DFT results

formula; space group; theory; result
O4TiW; I-4m2; PBE; "unit cell volume 135.1 Å³; number of atoms in the cell 12"
MnOs4Ti2V; P4/mmm; r2SCAN; "unit cell volume (Z = 1) 113.0 Å³; volume per atom 14.12 Å³"
FeP2RhSr; I-4m2; r2SCAN; "unit cell volume (10 atoms) 175.5 Å³; volume per atom 17.55 Å³"
Ba6Sb2NSe; P21/c; r²SCAN+rVV10; unit cell volume (Z = 2) 756.6 Å³
AgRh7; Fm-3m; MACE-MPA-0 (machine-learned potential); "unit cell volume 463.5 Å³; number of atoms in the cell 32"
rubidium fluoride; P63/mmc; LDA; unit cell volume (4 atoms) 96.35 Å³
zinc-blende lead selenide; -; rev-vdW-DF2; unit cell volume (8 atoms) 320.9 Å³
GaLa3N; Cmcm; r2SCAN; "unit cell volume 518.0 Å³; number of formula units Z 4; volume per atom 25.90 Å³"
Lu2OSe2; Pnma; r²SCAN+rVV10; "unit cell volume 408.6 Å³; number of atoms in the cell 20"
Ba3Hg2Sb4; C2/m; r²SCAN+rVV10; "unit cell volume 620.1 Å³; number of atoms in the cell 18; volume per atom 34.45 Å³"
In2Ni3; P-3m1; PET-OMat-S (machine-learned potential); "unit cell volume (5 atoms) 79.78 Å³; volume per atom 15.96 Å³"
HgMg3Se3Te; Ima2; r2SCAN; unit cell volume (32 atoms) 917.7 Å³